According to PBE, BiScO3 (bismuth scandate) (space group P3m1) has a unit-cell volume (5 atoms) of 68.95 Å³.
According to PBEsol, MgZrRuRh (space group P-42m) has a unit-cell volume of 252.6 Å³ and a number of formula units Z of 4.
At the r²SCAN+U level, Ag2Ni4Mn3Fe(PO4)6 (space group C2) shows a unit-cell volume (80 atoms) of 867.2 Å³ and a volume per atom of 10.84 Å³.
At the LDA level, YGaO3 (space group Pm-3m) shows a unit-cell volume of 54.61 Å³ and a number of formula units Z of 1.
At the PET-OMat-S (machine-learned potential) level, CuPSe (space group Pnma) shows a unit-cell volume (12 atoms) of 237.5 Å³ and a volume per atom of 19.79 Å³.
According to WC, Cd2Si2PSb3 (space group C2) has a unit-cell volume of 436.9 Å³, a number of formula units Z of 2 and a volume per atom of 27.31 Å³.
At the r2SCAN level, Gd2BiO2 (space group I4/mmm) shows a unit-cell volume (Z = 2) of 208.4 Å³.
According to r2SCAN, HgZn4Te5 (space group R3m) has a unit-cell volume (hexagonal axes, 30 atoms) of 896.3 Å³ and a volume per atom of 29.88 Å³.
According to PET-MAD-S 1.6 (machine-learned potential), InHgS (space group P4/mmm) has a unit-cell volume of 82.95 Å³ and a number of formula units Z of 1.
According to r2SCAN, KBaBiI6 (space group P312) has a unit-cell volume (Z = 1) of 461.3 Å³.
At the revTPSS level, monoclinic nickel diphosphide shows a unit-cell volume of 169.4 Å³ and a number of atoms in the cell of 12.
According to HSE06, Cs4RbKBi2 (space group P-62m) has a unit-cell volume of 1330 Å³ and a number of formula units Z of 3.
At the PBE level, Mn2Ge2P (space group P-4c2) shows a unit-cell volume of 266.6 Å³ and a number of atoms in the cell of 20.
According to PBE, NaLiS (space group F-43m) has a unit-cell volume (12 atoms) of 239.4 Å³.
According to r2SCAN, IrPtSnP (space group I4mm) has a unit-cell volume of 335.5 Å³ and a number of atoms in the cell of 16.
According to SevenNet-0 (machine-learned potential), Nb3W3Mo3MnFe2 (space group Imm2) has a unit-cell volume (Z = 2) of 368.0 Å³.